LAK predicts that the bismuth ruthenium iron oxide Bi2RuFeO6 (Cm) (remark: another spin order may be lower) has a magnetic moment of 6.0 μB per formula unit. DFT-r2SCAN predicts that Sc4AsSe3 (I4/mmm) has a magnetic moment of 0.00 μB per formula unit. DFT-r2SCAN predicts that UBaSb2N (P4/nmm) (remark: the magnetic order is undecided) has a magnetic moment of 1.24 μB per formula unit. DFT-r2SCAN predicts that the Sc-Fe-Ga compound ScFe6Ga6 (Immm) has a magnetic moment of 12.96 μB per formula unit.